First-principles data

We ran r2SCAN+rVV10 on La5CTe4 (space group I4) and found that its theoretical VBM–CBM gap is 0.00 eV.
When hexagonal Hf3Ti3BeGe2 (space group P-62m, No. 189) is calculated with r2SCAN, the theoretical VBM–CBM gap is 0.00 eV.